First-principles data

Compound	Symmetry	Method	Remark	Result
monoclinic Na2YBiO4	#10	r²SCAN+D3(BJ)	-	volume of the unit cell 113.2 Å³; number of atoms in the cell 8; volume per atom 14.15 Å³
trigonal Na2TiCl6 (sodium hexachlorotitanate)	#164	r²SCAN+U+rVV10	-	volume of the unit cell (27 atoms) 642.9 Å³
zinc-blende iron(II) oxide	-	DFT-LDA	not the ground state	volume of the unit cell 90.06 Å³; number of formula units Z 4; volume per atom 11.26 Å³
monoclinic C6H10Ba2O12S2	#11	r²SCAN+rVV10	-	volume of the unit cell (Z = 2) 719.4 Å³
cubic Ba2ZrTiO6	#225	rigid-ion Morse (force field)	-	volume of the unit cell 548.4 Å³; number of atoms in the cell 40
triclinic Pb7BeGa16Te16Se16	#1	HSEsol	-	volume of the unit cell (56 atoms) 1606 Å³
hexagonal Ti4SiN3	#194	r2SCAN meta-GGA	-	volume of the unit cell 174.1 Å³; number of formula units Z 2
triclinic IrI2Br2	#2	r²SCAN+rVV10	-	volume of the unit cell 300.7 Å³; number of formula units Z 2
tetragonal LiIn3Mn4Sn4	#107	DFT (PBEsol)	-	volume of the unit cell (24 atoms) 471.6 Å³; volume per atom 19.65 Å³
cubic Mg3Bi2 (magnesium bismuthide)	#206	r2SCAN meta-GGA	-	volume of the unit cell 2514 Å³; number of formula units Z 16; volume per atom 31.42 Å³
Mn4Pd9O26	P2/m	r²SCAN+U	-	volume of the unit cell 898.6 Å³; number of atoms in the cell 78
orthorhombic Mg2NiH4 (magnesium nickel hydride)	#44	r2SCAN meta-GGA	-	volume of the unit cell (Z = 2) 129.6 Å³
rhombohedral RbCdF3 (rubidium cadmium fluoride)	#148	r2SCAN meta-GGA	-	volume of the unit cell (hexagonal axes) 570.6 Å³; number of formula units Z 6
trigonal Nb3Se2Te4	#156	rVV10	-	volume of the unit cell 241.7 Å³; number of formula units Z 1
cubic Zn2PbO4	#227	r2SCAN meta-GGA	-	volume of the unit cell 680.8 Å³; number of atoms in the cell 56
Hf4BP3	Pm-3m	vdW-DF3-opt1	-	volume of the unit cell (8 atoms) 133.4 Å³; volume per atom 16.67 Å³